First-principles data

r²SCAN predicts that ErZrRu2 in Fm-3m has a cell volume V (Z = 4) of 286.9 Å³.

r²SCAN predicts that Cd₂Zn₃STe₄ in R3m, #160 has a cell volume V (hexagonal axes) of 877.3 Å³, a number of formula units Z of 3 and a volume per atom of 29.24 Å³.

MACE-MPA-0 (machine-learned potential) gives Mg₆CuGa in Amm2, #38 a cell volume V (16 atoms) of 321.6 Å³.

SevenNet-0 (machine-learned potential) gives TaRh₄Al₅ in P4/mmm, #123 a cell volume V of 142.3 Å³ and a number of atoms in the cell of 10.

r²SCAN gives Y2AsN in P4/mmm a cell volume V of 80.09 Å³ and a number of atoms in the cell of 4.

GGA-PBEsol predicts that GeBiSbS₄ in I4̄m2, #119 has a cell volume V (Z = 2) of 323.5 Å³.

GGA-PBE gives KCeZn₄Ge₄ in Cmmm, #65 a cell volume V of 408.0 Å³, a number of atoms in the cell of 20 and a volume per atom of 20.40 Å³.

r2SCAN+rVV10 predicts that NaBaB11C in P4mm has a cell volume V (14 atoms) of 144.2 Å³.

PET-OMat-S (machine-learned potential) gives MgHgSe2 in P-4m2 a cell volume V of 115.2 Å³ and a number of atoms in the cell of 4.

r2SCAN+D4 predicts that Sb₂Te₃ in C2/m, #12 has a cell volume V (Z = 4) of 672.6 Å³.

PET-OMat-S+D3(BJ) (machine-learned potential) predicts that GaS in R3m, #160 has a cell volume V (hexagonal axes) of 256.7 Å³ and a number of formula units Z of 6.

rigid-ion Morse (force field) gives rhombohedral BaTiO₃ (remark: doubtful) a cell volume V (hexagonal axes, 15 atoms) of 192.3 Å³.

r2SCAN+rVV10 gives In₂SiTe₅ in P1̄, #2 a cell volume V (Z = 10) of 2663 Å³.

r²SCAN gives MgFe2O4 in R3m a cell volume V (hexagonal axes) of 443.9 Å³ and a number of formula units Z of 6.

DFT-LDA predicts that NpCo₂ in Fd3̄m, #227 has a cell volume V (Z = 8) of 298.1 Å³ and a volume per atom of 12.42 Å³.

r²SCAN gives InGa₄AlSb₆ in Cm, #8 a cell volume V of 717.6 Å³ and a number of formula units Z of 2.

r2SCAN+U gives MoP₂O₇ in C2, #5 a cell volume V (Z = 2) of 241.6 Å³.

r²SCAN gives CsKTlGa₂ in I4/mmm, #139 a cell volume V of 667.0 Å³, a number of formula units Z of 4 and a volume per atom of 33.35 Å³.

HSE gives ordered In₀.₂Al₀.₈P in I4̄, #82 a cell volume V of 428.3 Å³ and a number of atoms in the cell of 20.

HISS gives Sc₂InP in C2/m, #12 a cell volume V (Z = 2) of 174.6 Å³.

PET-OMAD-S (machine-learned potential) predicts that BaSb₂P in C2/m, #12 has a cell volume V of 496.8 Å³ and a number of atoms in the cell of 16.

r2SCAN+rVV10 gives InSbSiSe₅ in P3m1, #156 a cell volume V of 219.3 Å³, a number of formula units Z of 1 and a volume per atom of 27.41 Å³.

rVV10 gives SnPt2S2Se4 in Cm a cell volume V (Z = 2) of 406.7 Å³.

r2SCAN+D3(BJ) predicts that Sb8S9 in R-3m has a cell volume V (hexagonal axes) of 1283 Å³ and a number of atoms in the cell of 51.

GGA-PBE gives Al₂TaNbO₈ in Cm, #8 a cell volume V of 291.0 Å³ and a number of formula units Z of 2.

HSE gives Ir10NiPt in I4/mmm a cell volume V of 331.9 Å³ and a number of formula units Z of 2.

HSE gives La₂Co₄MgZn in Amm2, #38 (remark: doubtful) a cell volume V of 348.9 Å³, a number of formula units Z of 2 and a volume per atom of 21.80 Å³.

r2SCAN+rVV10 predicts that ordered YBr₁.₅Cl₁.₅ in R3, #146 has a cell volume V (hexagonal axes) of 772.1 Å³ and a number of atoms in the cell of 24.

GGA-PBEsol gives Cd3In in R-3m a cell volume V (hexagonal axes) of 266.7 Å³ and a number of atoms in the cell of 12.

r2SCAN+rVV10 predicts that BaAgInSn₂ in I4̄m2, #119 has a cell volume V of 285.1 Å³, a number of atoms in the cell of 10 and a volume per atom of 28.51 Å³.

GGA-PBEsol gives SrAu₂GeO₄ in I222, #23 a cell volume V (16 atoms) of 255.9 Å³ and a volume per atom of 16.00 Å³.

r²SCAN predicts that Tm₂MoO₆ in C2/c, #15 has a cell volume V (72 atoms) of 876.2 Å³ and a volume per atom of 12.17 Å³.